DFT results

Task: estimate the r²SCAN result for Tb2SiO4Se (Pbcm) (at 300 K).
Answer: lattice contribution to the thermal conductivity along a within one grain of size 100 nm 1.8 W/m-K, κ_L ∥ b (within one 100 nm grain) 2.9 W/m-K and κ_L along c in a single 100 nm grain 1.8 W/m-K

Q: What does r²SCAN give for Al2Zn5S8 (I-4m2) (at 300 K)?
A: The lattice contribution to the thermal conductivity along a within one grain of size 100 nm is 4.5 W/m-K, the κ_L ∥ b (within one 100 nm grain) is 4.5 W/m-K and the κ_L along c in a single 100 nm grain is 4.9 W/m-K.

Q: What does r2SCAN+U give for CoGaB2O6 (R-3) (at 600 K)?
A: The lattice contribution to the thermal conductivity along a within one grain of size 100 nm is 9.4 W/m-K, the κ_L ∥ b (within one 100 nm grain) is 9.4 W/m-K and the κ_L along c in a single 100 nm grain is 7.7 W/m-K.

Q: What does r²SCAN give for MgBaTe2O7 (Ama2) (at 300 K)?
A: The lattice contribution to the thermal conductivity along a within one grain of size 100 nm is 4.6 W/m-K, the κ_L ∥ b (within one 100 nm grain) is 1.1 W/m-K and the κ_L along c in a single 100 nm grain is 3.0 W/m-K.

Task: estimate the r²SCAN result for RhCaSr2O6 (P21/c) (at 300 K).
Answer: lattice contribution to the thermal conductivity along a within one grain of size 100 nm 1.8 W/m-K, κ_L ∥ b (within one 100 nm grain) 1.8 W/m-K and κ_L along c in a single 100 nm grain 2.0 W/m-K

Task: estimate the r²SCAN result for AlCdIO6 (P-31c) (at 300 K).
Answer: lattice contribution to the thermal conductivity along a within one grain of size 100 nm 6.8 W/m-K, κ_L ∥ b (within one 100 nm grain) 6.8 W/m-K and κ_L along c in a single 100 nm grain 3.4 W/m-K

Q: What does r2SCAN+rVV10 give for GaAgLa2Se5 (Cmc21) (at 300 K)?
A: The lattice contribution to the thermal conductivity along a within one grain of size 100 nm is 1.0 W/m-K, the κ_L ∥ b (within one 100 nm grain) is 0.41 W/m-K and the κ_L along c in a single 100 nm grain is 0.57 W/m-K.

Task: estimate the r²SCAN result for VPtO4 (I41md) (at 300 K).
Answer: lattice contribution to the thermal conductivity along a within one grain of size 100 nm 10 W/m-K, κ_L ∥ b (within one 100 nm grain) 10 W/m-K and κ_L along c in a single 100 nm grain 14 W/m-K